Computed values

Calculations on melt-quenched amorphous Zr-Al-Nb-Y-O (cation ratio Zr:Al:Nb:Y = 36:26:23:15) with r2SCAN+rVV10 (remark: a learned potential made the glass) yield a vibrational entropy at 300 K of 2.14 k_B per atom and a phonon zero-point energy of 73.5 meV/atom. Calculations on melt-quenched amorphous Si₃₆.₇O₄₃N₂₀.₃ with r2SCAN+rVV10 (remark: a learned potential made the glass) yield a vibrational entropy at 300 K of 1.46 k_B per atom and a phonon zero-point energy of 107 meV/atom. Calculations on melt-quenched amorphous tin-arsenic-antimony-selenium (15 at.% Sn, 20 at.% As, 35 at.% Sb and 30 at.% Se) with r2SCAN+rVV10 (remark: a learned potential made the glass) yield a vibrational entropy at 300 K of 5.41 k_B per atom and a phonon zero-point energy of 21.3 meV/atom. Calculations on melt-quenched amorphous germanium-arsenic-selenium (43 at.% Ge, 17 at.% As and 40 at.% Se) with r2SCAN+rVV10 (remark: a learned potential made the glass) yield a vibrational entropy at 300 K of 4.68 k_B per atom and a phonon zero-point energy of 27.7 meV/atom. Calculations on amorphous cobalt-iron-zirconium (78 at.% Co, 11 at.% Fe and 11 at.% Zr) with r2SCAN (remark: a learned potential made the glass) yield a vibrational entropy at 300 K of 3.70 k_B per atom and a phonon zero-point energy of 34.6 meV/atom. With r2SCAN, we obtain for amorphous nickel-yttrium (77 at.% Ni and 23 at.% Y) (remark: a learned potential made the glass) a vibrational entropy at 300 K of 4.11 k_B per atom and a phonon zero-point energy of 30.8 meV/atom. With r2SCAN, we obtain for amorphous cobalt-iron-phosphorus (44 at.% Co, 36 at.% Fe and 20 at.% P) (remark: a learned potential made the glass) a vibrational entropy at 300 K of 3.39 k_B per atom and a phonon zero-point energy of 40.3 meV/atom. Calculations on melt-quenched amorphous Si₂₄.₉Al₁₄.₆O₃₈.₁N₂₂.₄ with r2SCAN+rVV10 (remark: a learned potential made the glass) yield a vibrational entropy at 300 K of 1.46 k_B per atom and a phonon zero-point energy of 103 meV/atom.